hexagonal ordered ScTe0.5S0.5 (P63/mmc, no. 194) by r2SCAN => absorption of a small sphere in water (400 to 700 nm) 26 μm²/μm³, absorption of a small sphere in water (700 to 1350 nm) 8.1 μm²/μm³
Ba2MgO3 (C2/c) by r2SCAN => rms displacement at 298 K (Ba, a) 0.104 Å, rms displacement at 298 K (Ba, b) 0.089 Å, rms displacement at 298 K (Ba, c) 0.087 Å, rms displacement at 298 K (Mg, a) 0.081 Å, rms displacement at 298 K (Mg, b) 0.081 Å, rms displacement at 298 K (Mg, c) 0.078 Å
CoFe3V2(PO4)6 (P1) by r2SCAN+U => bulk over shear modulus 3.81, longitudinal sound speed 7.76 km/s, transverse sound speed 3.42 km/s, mean sound speed 3.86 km/s, Debye temperature 505 K, minimum lattice thermal conductivity 1.6 W/(m K)
trigonal Ag3 Nb1 S5 Zr1 (P3, no. 143) by r2SCAN+rVV10 => density 5.40 g/cm³, energy above competing phases 37 meV/atom, cohesive energy 4.68 eV/atom, states at Fermi level 0.14 per eV per atom